DFT results

| Formula | Space group | Functional | Result |
|---|---|---|---|
| Rb2Au2P2S6 | C2/m, no. 12 | r²SCAN with spin–orbit coupling | valence spin splitting 0.00 meV; valence spin splitting coefficient α 0.00 eV Å; conduction spin splitting 0.00 meV; conduction spin splitting coefficient α 0.00 eV Å |
| NaUO2(AsO4) | P-1, no. 2 | r²SCAN with spin–orbit coupling | valence spin splitting 0.00 meV; valence spin splitting coefficient α 0.00 eV Å; conduction spin splitting 0.00 meV; conduction spin splitting coefficient α 0.00 eV Å |
| Li2AcInS4 | I-42m, no. 121 | r²SCAN with spin–orbit coupling | valence spin splitting 0.00 meV; conduction spin splitting 72 meV |